compound & symmetry & case & method & remark & result \\
\hline
Nb8CN3 & P-3m1 & - & r2SCAN+SOC & - & electronic density of states near the Fermi level (within about 0.4 eV) 0.414 states/eV per atom \\
WVSi4C6 & P3m1, no. 156 & - & vdW-DF2 & - & electronic density of states near the Fermi level (within about 0.4 eV) 0.354 states/eV per atom \\
TaW3S6Se2 & Pmm2, no. 25 & As-for-Se substitution, substituted fraction x = 1/4 & GFN1-xTB (tight binding) & - & electronic density of states near the Fermi level (within about 0.4 eV) 0.318 states/eV per atom \\
Y2CrN & C2/m, no. 12 & - & DFT-HSE06 & - & electronic density of states near the Fermi level (within about 0.4 eV) 0.386 states/eV per atom; spin polarization near the Fermi level -2.38 %; max. atomic spin moment ms 4.377 μ_B \\
Ta3B2 & P4/mbm, no. 127 & Hf-for-Ta substitution (12-fold site), substituted fraction x = 1/24 & r2SCAN+SOC & doubtful: the average over energy may be far from the value at the Fermi level itself, and can even change the other way & electronic density of states near the Fermi level (within about 0.4 eV) 0.296 states/eV per atom \\
Au4CuInSn6 & P1, no. 1 & - & DFT-HSE06 & - & electronic density of states near the Fermi level (within about 0.4 eV) 0.335 states/eV per atom \\
In2GaBSb3P & Pmm2, no. 25 & - & DFT-PBEsol & - & electronic density of states near the Fermi level (within about 0.4 eV) 0.082 states/eV per atom; isotropic shear modulus μ (Hill approximation) 31.68 GPa; E_Hill 80.77 GPa; maximum phonon frequency at Γ (simulation cell) 524.2 cm^-1; mixing enthalpy with respect to Pmm2 In2GaBSb4 and Pmm2 In2GaBP4 11.10 meV per atom; Hill-averaged Poisson ratio 0.275 \\
VTi5C6 & C2/m & +1.5% biaxial strain in the (100) plane, other dimensions held & DFT-PBEsol & - & electronic density of states near the Fermi level (within about 0.4 eV) 0.267 states/eV per atom; E(ε) − E(0) 8.714 meV per atom; average in-plane stress (tensile positive) 9.502 GPa \\